Simulation summary

According to r²SCAN, spinel CdIn2O4 in Fd-3m (at 600 K) has a lattice thermal conductivity of 7.5 W/mK, a phonon thermal conductivity of the isotopically pure crystal of 7.6 W/mK, a κ<sub>L</sub> at 100 nm grain size of 4.2 W/mK, a thermal diffusivity of the lattice of 2.7 mm²/s, a constant-volume volumetric heat capacity ρc_v of 2.81 MJ/(m³ K) and a heat-capacity-weighted anharmonic linewidth-to-frequency ratio in percent of 3.3.
At the r²SCAN level, Gd3InO6 in R-3 (at 600 K) shows a lattice thermal conductivity along the a axis of 5.4 W/mK, a LTC along the b-axis of 5.4 W/mK and a κ<sub>L</sub> along c of 4.7 W/mK.